First-principles data

r²SCAN run on tetragonal Cu₉GdIn₂ in P4/mbm, no. 127 finished: unit cell volume (Z = 2) = 348.0 Å³, volume per atom = 14.50 Å³
r²SCAN run on monoclinic Hg₂IMg₂O₆ in C2/m, no. 12 finished: unit cell volume (Z = 2) = 349.1 Å³
r²SCAN run on tetragonal AlReSi in I4mm, no. 107 finished: unit cell volume (6 atoms) = 80.82 Å³
r²SCAN run on trigonal B₁₂HfIn₉O₃₆PbY in P3, no. 143 finished: unit cell volume = 658.8 Å³, number of atoms in the cell = 60, volume per atom = 10.98 Å³
DFT-LDA run on tetragonal SiTa in I4̄m2, no. 119 finished: unit cell volume (4 atoms) = 64.43 Å³, volume per atom = 16.11 Å³
rev-vdW-DF2 run on monoclinic HfPtSSe₃ in Cm, no. 8 finished: unit cell volume (Z = 2) = 268.9 Å³
SevenNet-l3i5 (machine-learned potential) run on PbSiC2 in P3m1 finished: unit cell volume (Z = 2) = 113.8 Å³
r2SCAN+D3(BJ) run on monoclinic C₂H₆Hg in P2₁/c, no. 14 finished: unit cell volume (36 atoms) = 377.4 Å³
r²SCAN run on monoclinic K₄Pd₂SeTe₃ in Cm, no. 8 finished: unit cell volume = 647.0 Å³, number of formula units Z = 2, volume per atom = 32.35 Å³
r²SCAN run on rhombohedral Bi₂S₃ in R3̄c, no. 167 finished: unit cell volume (hexagonal axes, 30 atoms) = 834.6 Å³
GGA-PBEsol run on Sc6Bi3TeS2 in C2/m finished: unit cell volume (24 atoms) = 540.4 Å³
PET-MAD-S 1.6 (machine-learned potential) run on rock-salt NbC in Fm-3m finished: unit cell volume = 91.13 Å³, number of atoms in the cell = 8
r²SCAN run on orthorhombic AcCaO₆V₂ in Imm2, no. 44 finished: unit cell volume = 232.6 Å³, number of formula units Z = 2
r²SCAN run on monoclinic RuY₂Zn₃ in P2₁/m, no. 11 finished: unit cell volume = 230.2 Å³, number of atoms in the cell = 12
r2SCAN+D3(BJ) run on Hf5SSe5Te4 in P3m1 finished: unit cell volume (15 atoms) = 403.4 Å³
DFT-LDA run on orthorhombic Pb₃Si₅ in C222, no. 21 finished: unit cell volume = 330.0 Å³, number of atoms in the cell = 16
DFT-LDA run on tetragonal LaPb₂PdSi in I4mm, no. 107 finished: unit cell volume (Z = 2) = 233.3 Å³
r2SCAN+SOC run on tetragonal CuMg₄Rh in P4/mmm, no. 123 finished: unit cell volume (6 atoms) = 102.6 Å³, volume per atom = 17.11 Å³
r²SCAN run on tetragonal CuS₄SbTl₂ in I4̄2m, no. 121 finished: unit cell volume (16 atoms) = 444.1 Å³
rev-vdW-DF2 run on AsCl5 in P63/mmc finished: unit cell volume (12 atoms) = 336.8 Å³
HSE run on orthorhombic GaV in Cmcm, no. 63 finished: unit cell volume = 111.2 Å³, number of atoms in the cell = 8
GGA-PBEsol run on rhombohedral Al₂Hf₅N₃ in R3̄m, no. 166 finished: unit cell volume (hexagonal axes) = 437.5 Å³, number of atoms in the cell = 30
r²SCAN run on NaCl-type SnTe finished: unit cell volume (8 atoms) = 258.4 Å³
r²SCAN run on triclinic As₂S₂Se₂Sr in P1, no. 1 finished: unit cell volume (7 atoms) = 198.1 Å³
r²SCAN run on trigonal ordered Mg₀.₅Zn₀.₅S₀.₅Se₀.₅ in P3m1, no. 156 finished: unit cell volume = 181.6 Å³, number of atoms in the cell = 8
r²SCAN run on TaAg4 in I4/m finished: unit cell volume = 171.0 Å³, number of atoms in the cell = 10, volume per atom = 17.10 Å³
BEEF-vdW run on Fe2IrZn in P4/mmm finished: unit cell volume = 53.33 Å³, number of formula units Z = 1, volume per atom = 13.33 Å³
r2SCAN+D3(BJ)-ATM run on NaAuF6 in R-3 finished: unit cell volume (hexagonal axes, 24 atoms) = 306.2 Å³
PET-OMat-S (machine-learned potential) run on monoclinic Ca₂N₂S in C2/c, no. 15 finished: unit cell volume (20 atoms) = 354.5 Å³, volume per atom = 17.73 Å³
revTPSS run on KMgAs in P4/nmm finished: unit cell volume = 162.7 Å³, number of atoms in the cell = 6
PET-OMat-S (machine-learned potential) run on orthorhombic Ag₂BaSiZn in Imm2, no. 44 finished: unit cell volume = 233.8 Å³, number of atoms in the cell = 10
GGA-PBE run on tetragonal AuInSb₂ in P4̄m2, no. 115 finished: unit cell volume (Z = 1) = 133.1 Å³